compound; space group; method; remark; result
triclinic Cs3CoF6; P-1, #2; r²SCAN+U; -; "conventional cell volume 406.6 Å³; number of atoms in the cell 20; volume per atom 20.33 Å³"
tetragonal Ta8PdSe; P4/nmm, #129; r²SCAN+rVV10; -; "conventional cell volume 357.0 Å³; number of formula units Z 2"
rhombohedral ordered CdS0.2Se0.8; R3m, #160; Stillinger-Weber (force field); -; "conventional cell volume (hexagonal axes) 812.8 Å³; number of atoms in the cell 30"
monoclinic MnFeSb2O6; Cm, #8; MACE-MPA-0 (machine-learned potential); doubtful: it relaxed to a cell whose proportions differ from the given one's by over 8%; conventional cell volume (Z = 2) 278.3 Å³